DFT results

According to HSE, YZr2Al in P4/mmm has a lowest Γ-point phonon frequency excluding acoustic modes (imaginary reported as negative) of 118.8 cm-1. At the r²SCAN shifted to the HSE06 gap level, Pt2Cm2O7 in Fd-3m shows a direct contribution to the absorption coefficient at 589 nm of 0.00 per μm and a photovoltaic efficiency limit of a 0.5 μm film from direct optical transitions of 4.7 %. At the r²SCAN level, orthorhombic CaCN2 in Pnnm shows a calculated Eg of 4.7 eV. According to HSE, Ga2PoS4 in I4/m has a calculated Eg^dir of 2.88 eV, a calculated band gap including spin-orbit coupling of 2.71 eV and a calculated spin-orbit-corrected direct band-gap energy of 3.07 eV. According to r²SCAN+rVV10, RbI3 in Pnma has an average volume per atom of 43 Å3/atom. At the r²SCAN with spin–orbit coupling level, p-type carriers in monoclinic LiBa2AlS4 in P21/m shows a (PF/τ)_max (300 K) of 10 ×10¹⁰ W/(m K² s), a (PF/τ)_max (600 K) of 20 ×10¹⁰ W/(m K² s) and a (PF/τ)_max (900 K) of 29 ×10¹⁰ W/(m K² s). At the r²SCAN+U level, Cs2LiCoO4 in Fddd shows a formation energy per atom of -1.4 eV/atom. At the r²SCAN+rVV10 level, AgInSeS in Cc shows a net spin moment of 0.0 μB per atom.